Simulation summary

According to AM05, wolframite InTaO4 [#13] has a cell volume V of 145.7 Å³, a number of atoms in the cell of 12 and a volume per atom of 12.14 Å³.

According to DFT-r2SCAN, SbPSe [P4/nmm] has a cell volume V of 138.0 Å³, a number of atoms in the cell of 6 and a volume per atom of 23.01 Å³.

According to DFT (LDA), rhombohedral SbAuF6 [#148] (remark: doubtful: it relaxed to a cell whose proportions differ from the given one's by over 8%) has a cell volume V (hexagonal axes) of 319.0 Å³, a number of formula units Z of 3 and a volume per atom of 13.29 Å³.

According to DFT (LDA), rhombohedral Sb2S2Se [#166] (remark: doubtful: it relaxed to a cell whose proportions differ from the given one's by over 8%) has a cell volume V (hexagonal axes, 15 atoms) of 359.1 Å³.

At the DFT-r2SCAN level, rhombohedral HgMg4SSe4 [#160] shows a cell volume V (hexagonal axes) of 783.4 Å³, a number of formula units Z of 3 and a volume per atom of 26.11 Å³.

According to DFT-PBEsol, rock-salt YN [#225] has a cell volume V (8 atoms) of 114.4 Å³.

According to DFT-r2SCAN, monoclinic BaMgAg2Au3 [#5] has a cell volume V (Z = 2) of 299.5 Å³ and a volume per atom of 21.39 Å³.

At the DFT-HSE06 level, tetragonal TaVIr6Al4 [#139] shows a cell volume V of 330.4 Å³ and a number of formula units Z of 2.

According to r2SCAN+rVV10, SrYSe2 [R-3m] has a cell volume V (hexagonal axes, Z = 3) of 317.0 Å³.

According to PET-OMat-S (machine-learned potential), orthorhombic TiNiB4 [#65] has a cell volume V of 198.7 Å³, a number of atoms in the cell of 24 and a volume per atom of 8.279 Å³.

According to DFT-PBEsol, tetragonal Mn6CoNi3 [#99] (remark: doubtful) has a cell volume V (10 atoms) of 103.9 Å³ and a volume per atom of 10.39 Å³.

According to MACE-MPA-0 (machine-learned potential), hexagonal CaBe3O4 [#190] has a cell volume V (16 atoms) of 160.2 Å³.

At the r2SCANh level, Mg8Cd4Zn4TeS15 [Cm] shows a cell volume V of 1469 Å³, a number of atoms in the cell of 64 and a volume per atom of 22.95 Å³.

According to DFT-r2SCAN, Y2Al3Si [Pmm2] has a cell volume V of 126.3 Å³, a number of atoms in the cell of 6 and a volume per atom of 21.05 Å³.

At the DFT-r2SCAN level, AgGaCl3Br [P1] shows a cell volume V (6 atoms) of 180.1 Å³.

According to PET-OMat-S (machine-learned potential), hexagonal Hf3PdCoAgAl3 [#174] has a cell volume V of 154.7 Å³, a number of formula units Z of 1 and a volume per atom of 17.19 Å³.